Computed values

We ran optB88-vdW on monoclinic ordered Zn0.5Cd0.5At2 (space group #10) (remark: doubtful: it includes the strain energy of another functional's geometry) and found that its energy of mixing from CdAt2 and ZnAt2 in the P-3m1 structure is 6.197 meV/atom.